Computed values

Within r2SCAN+rVV10 shifted to the HSE06 gap, cubic CdCs₆Br₈ (Fm3̄m, No. 225) is found to have a static refractive index n(0) of 1.63, an optical permittivity ε_opt of 2.65, a real refractive index (589 nm) of 1.65, a reciprocal dispersive power of 33, an energy at which direct absorption first reaches 1 per micrometre of 4.62 eV and a calculated onset–gap separation (E_onset − E_gap) of 0.11 eV. Measurements on MgS (Fm-3m) find a formation enthalpy of -346 kJ/mol (298.15 K). rock-salt MgS was studied in OFR2, where its ΔH_f equals -1.53 eV per atom. Within r2SCAN with HSE06 band edges, interstitial Li in γ-Si3N4 (Fd-3m) (in the growth that favours it most) (remark: further charges may be stable) is found to have a charge-state +1 formation energy (E_F at the VB maximum) of 2.06 eV. Within r2SCAN+rVV10, tetragonal SnFe₄Se₃S₂ (P4/nmm, No. 129) is found to have a maximum atomic magnetic moment μ_max of 3.06 μ_B, a saturation magnetic polarisation J_s of 0.00 T and an abs(P(E_F)) of 0.00 %. rhombohedral Al₈YSr₃ (R3m, No. 160) was studied in r2SCAN, where its plasma frequency ω_p equals 4.18 eV, its rms band velocity at the Fermi level equals 6.16 ×10⁵ m/s, its ρ·λ equals 17.8 ×10⁻¹⁶ Ω m², its smallest principal plasma frequency equals 3.63 eV, its highest plasma frequency ω_p in any direction equals 4.43 eV and its product of resistivity and electron mean free path along the most favourable axis equals 16.0 ×10⁻¹⁶ Ω m². Within r2SCAN, orthorhombic Tl₃Ba₇O₂ (Cmmm, No. 65) is found to have a per-atom electron population of the occupied O(2p) states of 5.3 and an occupied O 2p band centre relative to E_F of -3.77 eV. tetragonal CuPt₁₄Ta (P4/mmm, No. 123) was studied in r2SCAN, where its 5d-projected local density of states at the Fermi level per eV per tantalum atom equals 0.48, its 5d-projected local density of states at the Fermi level per eV per platinum atom equals 1.12 and its 3d-projected local density of states at the Fermi level per eV per copper atom equals 0.37. orthorhombic Ca₃AsN was studied in r2SCAN, where its G-modulus equals 50 GPa and its Young's modulus of elasticity equals 119 GPa. Within r2SCAN, orthorhombic Au₅Cu₆Ni (Cmmm, No. 65) is found to have an ε_2^inter(0.5 eV) of 33, an ε_2^inter(0.75 eV) of 48, an ε_2^inter(1 eV) of 41, an ε_2^inter(1.25 eV) of 25, an ε_2^inter(1.5 eV) of 16 and an ε_2^inter(2 eV) of 11. Within r2SCAN, tetragonal Ga₃Pu₅ (I4/mcm, No. 140) is found to have a total m_s (with SOC) of 26.98 μB per formula unit. CdZn3Se4 (Amm2) was studied in r2SCAN+rVV10 shifted to the HSE06 gap, where its calculated onset–gap separation (E_onset − E_gap) equals 0.09 eV, its energy at which direct absorption first reaches 10 per micrometre equals 3.50 eV, its 589 nm absorption coefficient due to k-conserving transitions equals 0.85 per μm and its limiting efficiency of a 0.5-micrometre-thick solar cell based on the direct absorption spectrum equals 19.5 %. tetragonal Np₂SrK₂O₇ (I4/mmm, No. 139) was studied in r2SCAN+U, where its largest sphere-integrated spin magnetic moment equals 1.73 μ_B, its mean spin splitting ⟨ΔE_s⟩ of the filled bands (topmost 1 eV) equals 0.023 eV, its avg. spin splitting (CBM to CBM + 1 eV) equals 0.025 eV and its energy difference E_non-AM − E_AM between the most stable non-altermagnetic and altermagnetic orders equals 0.0 meV per magnetic atom. Hf on InP(001) was studied in r2SCAN with HSE06 band edges (remark: this method failed a lab check: a barrier's change between two contacts on one III–V crystal; this method failed a lab check: a barrier's change between two nitrides or other such compounds on Si or Ge), where its n-type SBH equals 0.292 eV and its p-type SBH equals 1.04 eV. Within r2SCAN+rVV10, monoclinic YbEuI₄ (P2/m, No. 10) is found to have a ΔH_f of -1.79 eV per atom. SiC glass (atomic ratio Si:C = 67:33, 2.376 g/cc) was studied in r2SCAN+rVV10 (remark: a learned potential made the glass), where its Cahill-Pohl minimum thermal conductivity at 300 K equals 1.3 W/(m K), its Cahill-Pohl minimum thermal conductivity at high temperature equals 1.7 W/(m K), its v_L equals 8.34 km s⁻¹ and its transverse sound velocity v_t equals 5.26 km s⁻¹. Within r2SCAN, silicon lanthanum phosphorus oxide glass (La/(Si+La+P) = 0.3, P/(Si+La+P) = 0.1) (remark: a learned potential made the glass) is found to have a static dielectric constant ε_0 of 8.652. orthorhombic Cs₂NO₃Br (Pnma, No. 62) was studied in r2SCAN+rVV10, where its calculated density equals 3.94 g/cc, its energy relative to competing phases equals 27 meV per atom and its E_coh equals 3.72 eV per atom. Within r2SCAN, the monoclinic Co₂Sc₃Si₄(001) surface (C2/m, No. 12) (Si termination above Sc) is found to have an E_vac − E_F of 4.68 eV. LaMn4Si2 (P42/mnm) was studied in r2SCAN, where its per-atom electron population of the occupied La(5d) states equals 2.5, its occupied La 5d band centre relative to E_F equals -2.55 eV, its per-atom electron population of the occupied La(4f) states equals 0.2, its occupied La 4f band centre relative to E_F equals -1.86 eV, its per-atom electron population of the occupied Mn(3d) states equals 5.6 and its occupied Mn 3d band centre relative to E_F equals -3.28 eV. rhombohedral RuMg₃O₆ (R3̄, No. 148) was studied in r2SCAN (remark: metallic, and in good metals electrons carry most of the heat), where its B/G equals 2.29, its v_l equals 7.34 km s⁻¹, its transverse sound velocity equals 3.86 km s⁻¹, its average elastic wave velocity v_m equals 4.31 km s⁻¹, its Debye temperature T_D equals 583 K and its minimal lattice thermal conductivity (k_min) equals 1.7 W/(m K). Within r2SCAN+rVV10, BaSnO2 (Pmmn) is found to have a median energy of optical transitions of 5.731 eV. Within LDA, tetragonal CuCo₄Mo (I422, No. 97) is found to have a DOS within ~0.2 eV of E_F of 1.312 states/eV per atom, a spin polarization ratio near the Fermi energy of -42.70 % and a largest atomic spin magnetic moment of 0.745 μ_B. Within r2SCAN, hexagonal Gd₁₀Si₈O₃ (P6/mmm, No. 191) is found to have a per-atom electron population of the occupied O(2p) states of 4.8 and an occupied O 2p band centre relative to E_F of -5.23 eV. Ti2Nb2Cu3 (P3m1) was studied in PET-MAD-S 1.6 (machine-learned potential), where its Hill-averaged shear modulus G_H equals 73.38 GPa, its polycrystalline Young's modulus (Hill) equals 188.9 GPa, its second-order elastic constant C11 equals 255.2 GPa, its second-order elastic constant C12 equals 106.6 GPa, its second-order elastic constant C13 equals 86.53 GPa and its second-order elastic constant C33 equals 262.5 GPa. anti-CdI2-structured Ta₂C(011̄1) with a La(111) overlayer was studied in r2SCAN+rVV10, where its work of separation equals 2.71 J/m2, its work of adhesion (limited to the metal's work of cohesion) equals 1.70 J/m2, its contact angle equals 0 degrees and its interlayer distance at the interface equals 2.57 Å. orthorhombic PbSF (Cmce, No. 64) was studied in r2SCAN+rVV10, where its formation energy relative to the convex hull equals 38 meV per atom, its E_coh equals 3.84 eV per atom, its calculated density equals 7.06 g/cc and its formation enthalpy with spin-orbit coupling equals -1.376 eV per atom. Within PBEsol, tetragonal Na₂K₂PoS (P4/nmm, No. 129) is found to have an average volume per atom of 30.8 Å³ per atom. monoclinic Ba₂MgP₂O₈ (P2₁/c, No. 14) was studied in r2SCAN, where its per-atom electron population of the occupied Ba(5p) states equals 5.9, its VBM-referenced center of mass of the occupied Ba 5p partial DOS equals -10.37 eV, its per-atom electron population of the occupied P(3p) states equals 1.1, its VBM-referenced center of mass of the occupied P 3p partial DOS equals -4.73 eV, its per-atom electron population of the occupied O(2p) states equals 5.2 and its VBM-referenced center of mass of the occupied O 2p partial DOS equals -2.47 eV. monoclinic AlInSSe (Pm, No. 6) was studied in PET-MAD-S 1.6+D3(BJ) (machine-learned potential), where its average volume per atom equals 25.5 Å³ per atom. P-type transport in rhombohedral RhGaZn₃O₆ (R3m, No. 160) was studied in r2SCAN + SOC (remark: The undoped crystal's own electrons and holes change the coefficient by 10 μV/K or more up to 10¹⁸ per cm³ at 600 K and up to 10¹⁹ at 900 K, and the second set's often at heavier doping and lower temperature too. Those values, of which some even have their sign reversed, hang on the gap, and on giving electrons and holes the same relaxation time. r2SCAN usually makes a gap too narrow. HSE06 gives these bands a gap of 2.30 eV; The holes are so heavy that they may hop rather than move in bands, which the calculation assumes), where its Seebeck coefficient S at T = 300 K and doping concentration 1e+18 cm⁻³ equals 725 μV/K, its Seebeck coefficient S at T = 300 K and doping concentration 1e+19 cm⁻³ equals 527 μV/K, its Seebeck coefficient S at T = 300 K and doping concentration 1e+20 cm⁻³ equals 328 μV/K and its Seebeck coefficient S at T = 300 K and doping concentration 1e+21 cm⁻³ equals 122 μV/K. double-layer Ti₂PTe₂ was studied in r2SCAN+rVV10 (remark: this method failed a lab check: work of separation), where its work of separation equals 0.361 J/m2. orthorhombic TiEr₂S₅ (Pbam, No. 55) was studied in r2SCAN+rVV10, where its calculated density equals 5.86 g/cc, its energy relative to competing phases equals 57 meV per atom and its total density of states (TDOS) at E_F equals 0.02 per eV per atom.